DFT results

[r²SCAN+U] Ag2MnF6 [C2/m]: μ_0M_s = 0.29 T
[r²SCAN+rVV10] ZrTeSe [C2/m]: theoretical Eg (1L) = 0.11 eV, theoretical minimum vertical band gap of the free-standing layer = 0.30 eV, theoretical SOC-included band gap Eg of the monolayer = 0.00 eV